First-principles data

* Mg2Cd2Zn3O7 [R3m]: DFT (PBE) volume of the conventional unit cell (hexagonal axes) 569.7 Å³, number of atoms in the cell 42, volume per atom 13.57 Å³
* B6Sb [R-3m]: PBEsol+D3(BJ) volume of the conventional unit cell (hexagonal axes) 419.4 Å³, number of formula units Z 6
* C2NbTa2 [R-3m]: DFT (LDA) volume of the conventional unit cell (hexagonal axes, 15 atoms) 184.6 Å³
* LiNb3O9Zn [P3c1]: DFT (r2SCAN) volume of the conventional unit cell 323.4 Å³, number of formula units Z 2, volume per atom 11.55 Å³
* Pt4In3Ga [I4/mmm]: PET-OMAD-S (machine-learned potential) volume of the conventional unit cell 269.2 Å³, number of formula units Z 2, volume per atom 16.83 Å³
* Ga2MgSe4 [R-3m]: PET-OMAD-S+D3(BJ) (machine-learned potential) volume of the conventional unit cell (hexagonal axes) 479.8 Å³, number of atoms in the cell 21
* HI [P-421c]: r²SCAN+rVV10 volume of the conventional unit cell (Z = 8) 448.3 Å³, volume per atom 28.02 Å³
* Fe2Si [P-3m1]: MACE-MPA-0 (machine-learned potential) volume of the conventional unit cell 65.78 Å³, number of atoms in the cell 6, volume per atom 10.96 Å³
* BiC2HgZr4 [P-6m2]: DFT (LDA) volume of the conventional unit cell 139.4 Å³, number of formula units Z 1, volume per atom 17.42 Å³
* GeMg2Ni3 [P63/mmc]: r²SCAN+rVV10 volume of the conventional unit cell (Z = 2) 159.0 Å³
* Ge4Hf4NiPt3 [R3m]: DFT (r2SCAN) volume of the conventional unit cell (hexagonal axes, Z = 3) 666.1 Å³
* MgSc2Zr [P4mm]: WC volume of the conventional unit cell 91.10 Å³, number of formula units Z 1
* TeTh2 [P63/mmc]: DFT (r2SCAN) volume of the conventional unit cell 206.5 Å³, number of atoms in the cell 6, volume per atom 34.41 Å³
* Ag2Ba [Imma]: DFT (r2SCAN) volume of the conventional unit cell (Z = 4) 341.4 Å³, volume per atom 28.45 Å³
* HfOS [P4/nmm]: DFT (r2SCAN) volume of the conventional unit cell (6 atoms) 80.34 Å³
* S2Se2Sn7Te3 [C2/m]: PET-OMAD-S (machine-learned potential) volume of the conventional unit cell (28 atoms) 769.1 Å³
* GeS8Si3 [I-42m]: rev-vdW-DF2 volume of the conventional unit cell 507.2 Å³, number of formula units Z 2, volume per atom 21.13 Å³
* Cd3PbTe4 [R3m]: DFT (r2SCAN) volume of the conventional unit cell (hexagonal axes) 913.1 Å³, number of atoms in the cell 24, volume per atom 38.05 Å³
* CGe2O6 [C222]: DFT (PBE) volume of the conventional unit cell (Z = 2) 243.8 Å³
* Al2MoSe4 [C2/c]: r²SCAN+rVV10 volume of the conventional unit cell (56 atoms) 1399 Å³
* BaBi2O4 [C2/m]: DFT (r2SCAN) volume of the conventional unit cell 285.9 Å³, number of formula units Z 2, volume per atom 20.42 Å³
* AgAlHfPd [F-43m]: MS-PBEl volume of the conventional unit cell (16 atoms) 268.8 Å³
* AlGaN12Sc8Y2 [Cm]: DFT (r2SCAN) volume of the conventional unit cell (48 atoms) 550.9 Å³
* AgCd2FeO4 [P2/m]: DFT (PBE) volume of the conventional unit cell (Z = 1) 104.0 Å³, volume per atom 13.00 Å³